When Ba$_{2}$GeSe$_{4}$ (#11) is calculated with PBEsol, the unit cell volume (14 atoms) is 418.7 Å³.

When PdSi (Pm-3m) is calculated with PET-MAD-S 1.6 (machine-learned potential), the cell volume is 27.80 Å³ and the number of formula units Z is 1.

We ran r2SCAN on Ba$_{2}$PdH (#123) and found that its unit cell volume is 250.6 Å³ and its number of atoms in the cell is 8.

We ran CHGNet 0.3.0 (machine-learned potential) on Ge (#63) and found that its unit cell volume is 618.3 Å³, its number of atoms in the cell is 24 and its volume per atom is 25.76 Å³.

When Cs$_{2}$CuIrCl$_{6}$ (#225) is calculated with HSE06, the unit cell volume is 1010 Å³ and the number of atoms in the cell is 40.

We ran HSEsol on NaAs (#19) and found that its unit cell volume (16 atoms) is 378.6 Å³.

When CsNaSn$_{2}$ (#15) is calculated with r2SCAN, the conventional cell volume is 1298 Å³ and the number of formula units Z is 8.

When C$_{42}$H$_{24}$N$_{16}$Se$_{2}$ (#2) is calculated with r²SCAN+D3(BJ), the cell volume V (Z = 1) is 949.1 Å³ and the volume per atom is 11.30 Å³.